Calculated properties

formula, space group, method, remark, magnetic moment [μB per formula unit]
GdC2, C2/c, HSE12s, another spin order may be lower, 7.06
TiPt3Sb5, P21, r2SCAN+rVV10, the magnetic order is undecided, 0.48
FeNbV2O8, "P2, No. 3", r2SCAN+U, -, 3.0
CaBePH, "P63mc, No. 186", r2SCAN, -, 0.00
Li2Sr2O3, "I213, No. 199", HSE06, -, 0.00
Sr2Mg2Au, "Immm, No. 71", PBEsol, -, 0.00
GdPt2, "I41/amd, No. 141", r2SCAN, the magnetic order is undecided, 0.00
Na2SrC, "Fm-3m, No. 225", r2SCAN+rVV10, -, 0.00
Cu3Al5As2Se6, I213, r2SCAN+rVV10, -, 0.00
Hf2Nb2C3As, "P63/mmc, No. 194", PBEsol, -, 0.00
MoCuGeP3, P3m1, r2SCAN+rVV10, -, 0.00
CaCu2SnS4, "P3121, No. 152", HSE06, -, 0.00
NiFeO(PO4), Pnma, r2SCAN+U, -, 0.00
LiMg2GaTe4, "I-42m, No. 121", r2SCAN+rVV10, -, 0.00
VPtSe3Te, "Pm, No. 6", TASK, another spin order may be lower, 0.99
CsY3Ga2Te4, P2/m, r2SCAN+rVV10, -, 0.00
MgFeInO4, "P2/m, No. 10", r2SCAN+U, -, 0.00
K2NaBiO4, "P2/c, No. 13", r2SCAN, -, 0.00
Nb2FeMn, Fm-3m, PBEsol, other calculations of this phase find no net moment, 0.89
Ag6SnF12, "R-3, No. 148", r2SCAN, the magnetic order is undecided, 2.00
Ag2ZnCoTeO6, "C2, No. 5", EV93, another spin order may be lower, 3.00
RhCoNi3, "Imm2, No. 44", PBE, another spin order may be lower, 4.64
MgFe6Ge6, "P6/mmm, No. 191", PBE, -, 0.00
LuOCl, "P4/nmm, No. 129", r2SCAN+D4, -, 0.00